Calculated properties

Task: estimate the r2SCAN result for SrPd4As2 in Cmmm (remark: metallic, and in good metals electrons carry most of the heat).
Answer: Pugh ratio (K/G) 2.81, longitudinal sound velocity v_L 3.80 km/s, shear-wave speed c_s 1.87 km/s, average speed of sound 2.10 km/s, Debye temperature T_D 235 K and minimum lattice thermal conductivity 0.60 W/(m K)

Task: estimate the r2SCAN result for cubic Cs2F6KTl in No. 225.
Answer: Pugh ratio (K/G) 2.22, longitudinal sound velocity v_L 3.37 km/s, shear-wave speed c_s 1.79 km/s, average speed of sound 2.00 km/s, Debye temperature T_D 217 K and minimum lattice thermal conductivity 0.51 W/(m K)

Q: What does r2SCAN give for orthorhombic RhSrZn2 in No. 63 (remark: metallic, and in good metals electrons carry most of the heat)?
A: The Pugh ratio (K/G) is 2.32, the longitudinal sound velocity v_L is 3.62 km/s, the shear-wave speed c_s is 1.89 km/s, the average speed of sound is 2.12 km/s, the Debye temperature T_D is 228 K and the minimum lattice thermal conductivity is 0.54 W/(m K).

Task: estimate the r2SCAN+rVV10 result for triclinic C12H10Cl2NNaO5 in No. 2.
Answer: Pugh ratio (K/G) 2.54, longitudinal sound velocity v_L 4.04 km/s, shear-wave speed c_s 2.05 km/s, average speed of sound 2.30 km/s, Debye temperature T_D 314 K and minimum lattice thermal conductivity 0.95 W/(m K)